DFT results

| Compound | Symmetry | Method | Unit cell volume (hexagonal axes) [Å³] | Number of atoms in the cell |
|---|---|---|---|---|
| Mo3Co3Al2 | #155 | DFT-PBEsol | 314.2 | 24 |
| BiLaO3 | #161 | vdW-DF-C09 | 504.6 | 30 |